Computed values

GeO2 (P63/mmc) / rigid-ion Morse (force field) / volume of the conventional unit cell (Z = 4) 249.6 Å³
alpha2-Ti₃Ga / DFT-r2SCAN / unit cell volume 129.3 Å³ / number of atoms in the cell 8
Ca₄GeN₄ (P2₁/c, No. 14) / DFT-r2SCAN / volume of the unit cell (36 atoms) 553.7 Å³
SrI2 (Pnma) / DFT-r2SCAN / volume of the unit cell 475.7 Å³ / number of formula units Z 4
GeSi2 (C2/m) / PET-MAD-S 1.6 (machine-learned potential) / conventional cell volume 251.5 Å³ / number of atoms in the cell 12
CeGa₂ (P6/mmm, No. 191) / DFT-PBEsol / unit cell volume (3 atoms) 63.47 Å³
NiPtAsI (P3m1, No. 156) / SevenNet-0 (machine-learned potential) / volume of the conventional unit cell 79.29 Å³ / number of formula units Z 1
La₂GeS (I4₁/amd, No. 141) / DFT-r2SCAN / volume of the conventional unit cell (16 atoms) 454.4 Å³
NiCuIn₄ (P4/mmm, No. 123) / DFT-r2SCAN / volume of the unit cell 120.4 Å³ / number of formula units Z 1
PbSnPCl (R3m, No. 160) / PET-OMat-S (machine-learned potential) / conventional cell volume (hexagonal axes, Z = 3) 335.6 Å³
rock-salt indium(III) nitride (Fm3̄m, No. 225) / r2SCAN+D3(BJ) / cell volume V (8 atoms) 99.76 Å³ / volume per atom 12.47 Å³
NiAs-type BaO (P63/mmc) / DFT-r2SCAN / unit-cell volume 82.09 Å³ / number of atoms in the cell 4 / volume per atom 20.52 Å³
zinc-blende ZnTe / DFT-r2SCAN / unit cell volume (Z = 4) 229.0 Å³
Hf4Te5 (Pmmn) / r2SCAN+rVV10 / cell volume V 499.0 Å³ / number of atoms in the cell 18
platinum digermanide (Pnnm, No. 58) / DFT-PBEsol / volume of the conventional unit cell (Z = 2) 104.7 Å³
BaCuSn (P6̄m2, No. 187) / DFT-PBEsol / unit cell volume (3 atoms) 86.68 Å³